{"formula": "triclinic BaCr(BO3)2", "sg": "P-1, triclinic", "xc": "r2SCAN+U", "effective density of states for holes at T = 300 K [per cm³]": 1.8e+20, "energy separation to the next valence band of the same spin [eV]": 0.30, "magnitude of the VBM offset between spin channels [eV]": 0.41}
{"formula": "orthorhombic copper cadmium plutonium oxide CuCdPu2O8", "sg": "Cmmm, orthorhombic", "xc": "DFT-r2SCAN", "effective density of states for holes at T = 300 K [per cm³]": 5.6e+20, "energy separation to the next valence band of the same spin [eV]": 0.16, "magnitude of the VBM offset between spin channels [eV]": 0.49}
{"formula": "rhombohedral lead magnesium iron oxide PbMgFe2O6", "sg": "R3, rhombohedral", "xc": "r2SCAN+U", "effective density of states for holes at T = 300 K [per cm³]": 1.9e+20, "energy separation to the next valence band of the same spin [eV]": 0.00, "magnitude of the VBM offset between spin channels [eV]": 0.01}
{"formula": "FeTiRuO6", "sg": "P-31c", "xc": "r2SCAN+U", "effective density of states for holes at T = 300 K [per cm³]": 4e+20, "energy separation to the next valence band of the same spin [eV]": 0.00, "magnitude of the VBM offset between spin channels [eV]": 0.62}
{"formula": "orthorhombic cobalt iron oxide Co2FeO4", "sg": "Imma, orthorhombic", "xc": "r2SCAN+U", "effective density of states for holes at T = 300 K [per cm³]": 4.3e+19, "energy separation to the next valence band of the same spin [eV]": 0.38, "magnitude of the VBM offset between spin channels [eV]": 0.95}
{"formula": "monoclinic barium strontium manganese bromide BaSr2MnBr8", "sg": "P2/m, monoclinic", "xc": "r2SCAN+U+rVV10", "effective density of states for holes at T = 300 K [per cm³]": 1.1e+20, "energy separation to the next valence band of the same spin [eV]": 0.06, "magnitude of the VBM offset between spin channels [eV]": 0.22}
{"formula": "monoclinic sodium scandium plutonium selenide Na3Sc2PuSe6", "sg": "C2/m, monoclinic", "xc": "DFT-r2SCAN", "effective density of states for holes at T = 300 K [per cm³]": 1e+20, "energy separation to the next valence band of the same spin [eV]": 0.00, "magnitude of the VBM offset between spin channels [eV]": 0.89}
{"formula": "SrMgAmRuO6", "sg": "Pc", "xc": "DFT-r2SCAN", "effective density of states for holes at T = 300 K [per cm³]": 8.2e+19, "energy separation to the next valence band of the same spin [eV]": 0.17, "magnitude of the VBM offset between spin channels [eV]": 0.69}
{"formula": "KTP-type KCr(PO4)F", "xc": "r2SCAN+U", "effective density of states for holes at T = 300 K [per cm³]": 6e+20, "energy separation to the next valence band of the same spin [eV]": 0.00, "magnitude of the VBM offset between spin channels [eV]": 0.93}
{"formula": "tetragonal K3ReClF6", "sg": "P4/mbm, tetragonal", "xc": "DFT-r2SCAN", "effective density of states for holes at T = 300 K [per cm³]": 3.5e+21, "energy separation to the next valence band of the same spin [eV]": 0.00, "magnitude of the VBM offset between spin channels [eV]": 2.15}
{"formula": "triclinic lithium rhenium oxide Li4ReO5", "sg": "P-1, triclinic", "xc": "DFT-r2SCAN", "effective density of states for holes at T = 300 K [per cm³]": 6.7e+20, "energy separation to the next valence band of the same spin [eV]": 0.00, "magnitude of the VBM offset between spin channels [eV]": 2.46}